MnNi12Cu3 [P4/mmm] | r²SCAN | nearest neighbours (Ni–Cu): 2.47 Å | nearest neighbours (Ni–Ni): 2.47 Å | nearest neighbours (Mn–Ni): 2.48 Å
Sr2YPtO6 [P21/c, #14] | r²SCAN | bulk over shear modulus: 2.44 | longitudinal sound speed: 5.87 km/s | transverse sound speed: 3.02 km/s | mean sound speed: 3.38 km/s | Debye temperature: 420 K | minimum lattice thermal conductivity: 1.2 W/(m K)
Li2Tl2SnTe4 [P42/mcm] | r²SCAN+rVV10 | density: 5.88 g/cm³ | energy above competing phases: 70 meV/atom | cohesive energy: 2.89 eV/atom
RbSrBiBr6 [P-31c] | r²SCAN+rVV10 | mean electron effective mass: 8.20 m_e
LuV0.375Ni0.625O3 [Pnma, #62], randomly mixed alloy | HSE | calculated band gap: 1.32 eV
Sb2AuTe4 [P3m1, #156] | r²SCAN+rVV10 | volume: 31.3 Å³/atom
Cs2CuCdBr6 [I4/mmm, #139] | r²SCAN+rVV10 | nearest neighbours (Cu–Br): 2.45 Å | nearest neighbours (Cd–Br): 2.59 Å | nearest neighbours (Cs–Br): 3.76 Å
TlInPaBr6 [P-31c] | r²SCAN+rVV10 shifted to the HSE06 gap | onset of direct absorption at 1 per μm: 4.56 eV | calculated onset above band gap: 1.25 eV | onset of direct absorption at 10 per μm: 5.09 eV | direct absorption at 589 nm: 0.00 per μm | efficiency of an ideal solar cell 0.5 μm thick by direct absorption: 0.2 %
(100)-oriented MnIrSi surface [Pnma, #62], outermost layer Mn, subsurface Ir | r²SCAN | work function: 3.94 eV
(001)-oriented Sr3CaCu4O8 surface [Pmmm, #47], outermost layer CuO, subsurface SrO, CuO and CaO | r²SCAN | work function: 5.91 eV
Sb-for-Ge/Si substitution at the C49-phase TiSi2(010)/Si0.5Ge0.5(001) interface, areal density 1.62 × 10¹⁴ cm⁻² | HSE (remark: a lone dopant may differ; an idealized interface; the same calculation in r2SCAN failed its lab check) | shift of the electron barrier (doped less clean): 0.12 eV
ordered Ba0.5Sr0.5Sn3 [P-6m2, #187] | r²SCAN | field gradient Vzz (Ba): 2.48 ×10²¹ V/m² | field gradient's asymmetry (Ba): 0.00 | quadrupole coupling size (Ba): 14.2 MHz | highest NQR line (Ba): 7.08 MHz | field gradient Vzz (Sr): 1.34 ×10²¹ V/m² | field gradient's asymmetry (Sr): 0.00
InGaPBi [P2221, #17] | PET-OMAD-S (machine-learned potential) | lowest optical phonon at the zone centre (negative if imaginary): 32.11 cm⁻¹
KSmP4O12 [C2/c, #15] | r²SCAN | shear modulus: 29.6 GPa | Young's modulus: 68.9 GPa | Poisson ratio: 0.16 | density: 3.48 g/cm³ | hydrostatic bulk modulus: 32.9 GPa | universal anisotropy index: 0.54
C10H6N2O4 [C2/c] | HSE | calculated least direct gap: 3.43 eV | calculated band gap with spin-orbit coupling: 3.42 eV
Cr2Mn4Ga3C3 [C2/c] | r²SCAN | largest spin moment within a sphere: 2.73 μB | mean spin splitting in the top 1 eV of filled states: 0.043 eV | mean spin splitting in the bottom 1 eV of empty states: 0.036 eV | largest spin polarisation of a current: 9 % | best other order less best altermagnet: 6.6 meV per magnetic atom
RbNaS [P4/nmm, #129], chlorine at the sulfur position | DD-RSH-CAM (remark: further charges may be stable) | transition level above valence band (+1/0): 4.69 eV | transition level below conduction band (+1/0): 0.08 eV
zincblende magnesium monosulfide | vdW-DF-cx | calculated smallest direct gap: 3.434 eV
Cu(O2)F [Pmn21] | r²SCAN | Neel temperature: 203 K | mean field temperature: 307 K | Curie Weiss temperature: -256 K | magnon bandwidth: 242 meV | fastest magnon speed: 93 km/s | slowest magnon speed: 30 km/s
AcCu2GaS4 [I222, #23] | r²SCAN | electron mass (along c): 0.45 m_e | electron mass (along b): 0.47 m_e | electron mass (along a): 0.51 m_e
BN0.875P0.125 [P63/mmc, #194], randomly mixed alloy | HSE (remark: The cell didn't keep the structure that is given, since its atoms moved up to 1.7 Å from their sites, so its values are those of a distorted form) | calculated band gap: 4.47 eV
AuZn6Ga [P-1, #2] | r²SCAN | mean Bader basin volume (Au): 22.1 Å³ | mean Bader basin volume (Zn): 14.6 Å³ | mean Bader basin volume (Ga): 16.9 Å³
BaLaAuS3 [Cmcm, #63] | r²SCAN+rVV10 | mean Bader charge (Ba): 1.50 e | mean Bader charge (La): 1.88 e | mean Bader charge (Au): -0.09 e | mean Bader charge (S): -1.10 e
Zn2FeV3O8 [R-3m, #166] | r²SCAN+U | volume: 10.7 Å³/atom
Ce4Rh12Si [Im-3m] | r²SCAN | colour CIELAB (L*): 77 | colour CIELAB (a*): -2 | colour CIELAB (b*): -3 | colour CIELAB (C*): 4
NiAuZn6 [P4/mmm, #123] | r²SCAN | states at the Fermi level: 0.24 per eV per atom
gamma′-TiCo3 | r²SCAN | shear modulus: 65 GPa | Young's modulus: 177 GPa
Na3Pb2TaSe6 [C2/m] | r²SCAN+rVV10 | mean Bader basin volume (Na): 9.8 Å³ | mean Bader basin volume (Pb): 24.7 Å³ | mean Bader basin volume (Ta): 13.8 Å³ | mean Bader basin volume (Se): 35.1 Å³
zinc monoxide, zinc-vacancy-assisted migration of zinc-site indium, wurtzite, charge state -1 | RPA+ on HSE06's orbitals (remark: this method missed its lab check) | migration barrier (within the (0 0 1) plane): 1.28 eV
ScFeCo2 [Fm-3m, #225] | r²SCAN | formation energy: -0.19 eV/atom
Zr6RhAs2 [P31m, #157], neutral nitrogen interstitial defect, 27-atom simulation cell | optB88-vdW | density of states within about 0.4 eV of the Fermi level: 0.702 states/eV per atom
TbNpPo4 [Imm2] | r²SCAN+rVV10 (remark: One compound that might be among its lowest competing phases, Np2Po3 (structure by analogy, space group I-42d, with 40 atoms in its primitive cell), went uncalculated, so the energy above the hull may be too low) | energy above hull: 24 meV/atom